Computed values

r²SCAN run on Ba₃Zn₂Sn₃ in Cmcm finished: E_above_hull = 59 meV atom⁻¹, cohesive energy per atom = 2.98 eV/atom, DOS at EF = 0.03 per eV per atom, unrenormalized Sommerfeld coefficient γ0 = 0.56 mJ/(mol K²), mass per unit volume = 5.90 g/cm³, heat of formation with spin-orbit effects included = -0.631 eV/atom